formula & space group & system & theory & direction-averaged surface stress (tensile positive) [N/m] \\
\hline
NiPt2Ag & R-3m & (10-14) surface, ending in NiPt2Ag over NiPt2Ag & DFT (r2SCAN) & 2.8 \\